First-principles data

According to DFT (PBEsol), Hg<sub>8</sub>S<sub>3</sub>Se<sub>5</sub> [R3m, #160] has a cell volume V (hexagonal axes) of 1320 Å³ and a number of formula units Z of 3.

At the DFT (PBE) level, Mg<sub>4</sub>PdZn [C2/m, #12] shows a conventional cell volume of 224.3 Å³ and a number of atoms in the cell of 12.

According to DFT (PBEsol), NaLuHg<sub>2</sub>O<sub>4</sub> [C2/m, #12] has a cell volume of 256.2 Å³ and a number of atoms in the cell of 16.

At the DFT (PBEsol) level, CeAu₂Si₂ [No. 139] shows a cell volume V of 184.2 Å³, a number of atoms in the cell of 10 and a volume per atom of 18.42 Å³.

At the DFT (PBE) level, Sr<sub>3</sub>CdPtO<sub>6</sub> [R-3c, #167] shows a cell volume V (hexagonal axes) of 971.0 Å³, a number of formula units Z of 6 and a volume per atom of 14.71 Å³.

According to r2SCAN+U, MgCo2MnO6 [R3] has a volume of the conventional unit cell (hexagonal axes) of 271.8 Å³ and a number of atoms in the cell of 30.

According to DFT (r2SCAN), MnRhAs6 [C2/m] has a unit cell volume of 622.1 Å³ and a number of formula units Z of 4.

At the DFT (r2SCAN) level, MgTiTeO<sub>6</sub> [P312, #149] shows a unit cell volume (Z = 1) of 100.7 Å³.